SnCuCoTi (F-43m) / r²SCAN / energy separation to the next valence band of the same spin 0.43 eV
Tl2NiAs2O6 (P-1) / r2SCAN+U+rVV10 / energy separation to the next valence band of the same spin 0.13 eV
natrochalcite-type Mo2Ni2NaO10H3 / r2SCAN+U / energy separation to the next valence band of the same spin 0.19 eV
Cs2InVBr6 (Fm-3m) / r2SCAN+U+rVV10 / energy separation to the next valence band of the same spin 0.60 eV
CoCu2F8 (P-1) / r2SCAN+U+rVV10 / energy separation to the next valence band of the same spin 1.11 eV
MnNa6F12 (P-1) / r2SCAN+U / energy separation to the next valence band of the same spin 0.16 eV / E_VBM − E_VBM(opposite spin) 0.10 eV
Tl3CeBi2Se6 (C2/m) / r2SCAN+rVV10 / energy separation to the next valence band of the same spin 0.76 eV / E_VBM − E_VBM(opposite spin) 0.72 eV
PdNi2F8 (C2/m) / r2SCAN+U / energy separation to the next valence band of the same spin 0.01 eV
CeLa3O6 (R-3) / r2SCAN+U / energy separation to the next valence band of the same spin 0.20 eV
UNaI4Br2 (C2) / r2SCAN+U / energy separation to the next valence band of the same spin 0.00 eV
Na3Sr2NpS6 (C2/m) / r2SCAN+rVV10 / energy separation to the next valence band of the same spin 0.19 eV
magnesium ferrite (Cmcm) / r2SCAN+U / energy separation to the next valence band of the same spin 0.01 eV